First-principles data

compound & space group & method & result & lab value \\
\hline
C14H18Cl2N6O6Pd & P-1 & r2SCAN+rVV10 & E_hull 443 meV per atom; cohesive energy per atom 4.47 eV atom⁻¹; ρ 1.90 g/cm3 & - \\
calcium ruthenium trioxide & R-3, no. 148 & r2SCAN meta-GGA & E_hull 89 meV per atom; cohesive energy per atom 5.37 eV atom⁻¹; ρ 5.03 g/cm3 & - \\
Mn2(HPO3)F2 & Pnma, no. 62 & r2SCAN+U & E_hull 0.0 meV per atom; ρ 3.53 g/cm3 & - \\
Cs2CeMg3Cl12 & R-3m & r2SCAN+rVV10 & E_hull 101 meV per atom; cohesive energy per atom 3.74 eV atom⁻¹; ρ 2.64 g/cm3 & - \\
Fr2LiCeCl6 & Fm-3m, no. 225 & r2SCAN+U & E_hull 0.0 meV per atom; ρ 4.31 g/cm3 & - \\
Ti2Mn2RhIrGa2 & P-4m2, no. 115 & r2SCAN meta-GGA & E_hull 44 meV per atom; cohesive energy per atom 4.87 eV atom⁻¹; ρ 9.25 g/cm3; spin-orbit-corrected formation energy per atom -0.608 eV atom⁻¹ & - \\
Fr2PdS2 & Immm, no. 71 & r2SCAN+rVV10 & E_hull 0.0 meV per atom; ρ 6.86 g/cm3; spin-orbit-corrected formation energy per atom -1.024 eV atom⁻¹ & - \\
Ca2Ge(PO4)2·2H2O & P-1, no. 2 & r2SCAN meta-GGA & E_hull 75 meV per atom; cohesive energy per atom 4.91 eV atom⁻¹; ρ 3.12 g/cm3 & - \\
LiTlHg2I6 & R-3, no. 148 & r2SCAN+rVV10 & E_hull 52 meV per atom; cohesive energy per atom 1.99 eV atom⁻¹; ρ 5.75 g/cm3; spin-orbit-corrected formation energy per atom -0.551 eV atom⁻¹ & - \\
(NH4)3Zr2(SO4)F9·2H2O & C2/m, no. 12 & r2SCAN+rVV10 & E_hull 0.0 meV per atom; cohesive energy per atom 4.31 eV atom⁻¹; ρ 2.79 g/cm3 & - \\
zinc nitride fluoride & Pna21, no. 33 & r2SCAN meta-GGA & E_hull 8 meV per atom; cohesive energy per atom 3.16 eV atom⁻¹; ρ 4.20 g/cm3 & - \\
chromium tetrafluoride & C2/c, no. 15 & r2SCAN+U+rVV10 & E_hull 0.0 meV per atom; ρ 3.64 g/cm3 & CrF4 (amorphous): density = 2.89 g/cm³ \\
RbTlMnCl4 & P21/m & r2SCAN+U+rVV10 & E_hull 59 meV per atom; ρ 3.90 g/cm3; spin-orbit-corrected formation energy per atom -1.626 eV atom⁻¹ & - \\
MnInCr2O6 & P1, no. 1 & r2SCAN+U & E_hull 69 meV per atom; ρ 5.83 g/cm3 & - \\
C13H12F3IN2 & P-1, no. 2 & r2SCAN+rVV10 & E_hull 329 meV per atom; cohesive energy per atom 4.78 eV atom⁻¹; ρ 1.95 g/cm3; spin-orbit-corrected formation energy per atom -0.205 eV atom⁻¹ & - \\
CaEu(OH)2I2 & Cm & r2SCAN meta-GGA & E_hull 4 meV per atom; cohesive energy per atom 4.14 eV atom⁻¹; ρ 4.51 g/cm3; spin-orbit-corrected formation energy per atom -1.985 eV atom⁻¹ & - \\
Fe2TiSi & Fm-3m & r2SCAN meta-GGA & E_hull 0.0 meV per atom; cohesive energy per atom 5.20 eV atom⁻¹; ρ 6.93 g/cm3 & - \\
C17H15N3O4S & P-1, no. 2 & r2SCAN+rVV10 & E_hull 319 meV per atom; cohesive energy per atom 4.98 eV atom⁻¹; ρ 1.57 g/cm3 & - \\
LiAlB14 & Imma, no. 74 & r2SCAN meta-GGA & E_hull 0.0 meV per atom; cohesive energy per atom 5.93 eV atom⁻¹; ρ 2.51 g/cm3 & density = 2.46 g/cm³ (MgAlB14 type, directly measured density; slightly off-stoichiometric) \\
KCeGeSe4 & P21, no. 4 & r2SCAN+rVV10 & E_hull 0.0 meV per atom; cohesive energy per atom 4.21 eV atom⁻¹; ρ 4.62 g/cm3 & KCeGeSe4 (monoclinic): density = 4.57 g/cm³ (calculated from X-ray cell) \\
tribasic copper chloride & C2/m, no. 12 & r2SCAN+U & E_hull 0.0 meV per atom; ρ 3.76 g/cm3 & Cu2(OH)3Cl (atacamite, Pnma): density = 3.76 g/cm³ (specific gravity) \\
CeZr2GeO8 & I-42m & r2SCAN meta-GGA & E_hull 38 meV per atom; cohesive energy per atom 6.72 eV atom⁻¹; ρ 6.15 g/cm3 & - \\
Rb3IO4 & Imm2, no. 44 & r2SCAN meta-GGA & E_hull 77 meV per atom; cohesive energy per atom 3.07 eV atom⁻¹; ρ 4.26 g/cm3; spin-orbit-corrected formation energy per atom -1.204 eV atom⁻¹ & - \\
C13H13Cl2CuN3OS & P-1, no. 2 & r2SCAN+rVV10 & E_hull 222 meV per atom; cohesive energy per atom 4.82 eV atom⁻¹; ρ 1.85 g/cm3 & - \\
CuV4O11 & Cm, no. 8 & r2SCAN meta-GGA & E_hull 35 meV per atom; cohesive energy per atom 5.61 eV atom⁻¹; ρ 4.01 g/cm3 & - \\
Rb2Ni3S4 & P63/mmc & r2SCAN meta-GGA & E_hull 0.0 meV per atom; cohesive energy per atom 3.91 eV atom⁻¹; ρ 3.77 g/cm3 & - \\
Cs2SnPo3 & C2/m & r2SCAN+rVV10 & E_hull 32 meV per atom; cohesive energy per atom 2.77 eV atom⁻¹; ρ 5.84 g/cm3; spin-orbit-corrected formation energy per atom -0.670 eV atom⁻¹ & - \\
SrCuZn(PO4)2 & P-1, no. 2 & r2SCAN+U & E_hull 9 meV per atom; ρ 4.45 g/cm3 & - \\
RbCaNbS4 & P21/m, no. 11 & r2SCAN+rVV10 & E_hull 41 meV per atom; cohesive energy per atom 4.76 eV atom⁻¹; ρ 2.94 g/cm3 & - \\
roubaultite (Cu2U3O8(CO3)2(OH)2·4H2O) & - & r2SCAN+rVV10 & E_hull 4 meV per atom; cohesive energy per atom 5.11 eV atom⁻¹; ρ 4.84 g/cm3; spin-orbit-corrected formation energy per atom -1.826 eV atom⁻¹ & density = 4.71 g/cm³ (roubaultite, calculated from unit cell, X-ray) \\
CuZrI6 & C2, no. 5 & r2SCAN+U+rVV10 & E_hull 51 meV per atom; ρ 4.97 g/cm3; spin-orbit-corrected formation energy per atom -0.700 eV atom⁻¹ & - \\
tetrarooseveltite (bismuth(III) arsenate) & - & r2SCAN meta-GGA & E_hull 0.0 meV per atom; cohesive energy per atom 4.18 eV atom⁻¹; ρ 7.60 g/cm3; spin-orbit-corrected formation energy per atom -1.334 eV atom⁻¹ & density = 7.64 g/cm³ (tetrarooseveltite, scheelite type, from X-ray cell); BiAsO4 (phase not stated): formation enthalpy = -795.21 kJ/mol (298.15 K) \\